First-principles data

Crystal	Space group	Method	Remark	Result
CaAl2Se4	I-4	DFT-PBEsol	-	unit cell volume (Z = 2) 353.6 Å³
Cd2Zn3Se4Te	Imm2	r2SCAN+D4	-	unit cell volume 519.2 Å³; number of atoms in the cell 20
ScPtGe	Pnma	r2SCAN+rVV10	-	conventional cell volume 206.2 Å³; number of atoms in the cell 12
La3Mg4Cd4Hf2Ta3O24	P1	HSEsol	-	conventional cell volume (Z = 1) 482.0 Å³
ScMgH4	P4/mmm	DFT-r2SCAN	-	conventional cell volume (6 atoms) 52.98 Å³
GaB2N2Sb	P3m1	DFT-PBEsol	-	unit cell volume 69.86 Å³; number of atoms in the cell 6
BaIrGaO6	P312	DFT-PBEsol	-	volume of the conventional unit cell (9 atoms) 131.5 Å³
Ag4CuCl5	R3m	DFT-r2SCAN	doubtful: it relaxed to a cell whose proportions differ from the given one's by over 8%	volume of the conventional unit cell (hexagonal axes, 30 atoms) 732.7 Å³
Zr4CdAlC2	P-6m2	MACE-MPA-0 (machine-learned potential)	-	cell volume V 143.3 Å³; number of atoms in the cell 8
gupeiite (triiron silicide)	-	MACE-MPA-0 (machine-learned potential)	-	cell volume 179.2 Å³; number of atoms in the cell 16
Ge4SSe2Te	I-4m2	DFT-r2SCAN	-	unit cell volume 364.0 Å³; number of formula units Z 2
Nb	Im-3m	DFT (LDA)	-	unit-cell volume (2 atoms) 34.03 Å³
MnInGe	I4mm	SCAN+rVV10	-	conventional cell volume (6 atoms) 108.4 Å³
Ca2LuRuO6	P2_1/c	DFT-r2SCAN	-	volume of the conventional unit cell (Z = 2) 248.6 Å³; volume per atom 12.43 Å³
HgHfF6	R-3	DFT-PBEsol	doubtful	conventional cell volume (hexagonal axes, Z = 3) 443.6 Å³
Hg4Cd30Te	C2/m	r2SCAN+rVV10	-	unit cell volume 1561 Å³; number of formula units Z 2